First-principles data

Calculations on ZnIr2Te4 [Fd-3m] with r2SCAN+rVV10 yield a unit cell volume of 1403 Å³ and a number of atoms in the cell of 56.
Calculations on Pd3RhNi [Cm] with SevenNet-l3i5 (machine-learned potential) yield a unit-cell volume of 143.9 Å³ and a number of formula units Z of 2.
With DFT-r2SCAN, we obtain for Sr2TeBr2 [P-3m1] a unit-cell volume of 184.6 Å³ and a number of formula units Z of 1.
Calculations on ordered Hf0.5Ti1.5Pt9In [I4mm] with DFT-r2SCAN yield a unit cell volume (48 atoms) of 750.3 Å³.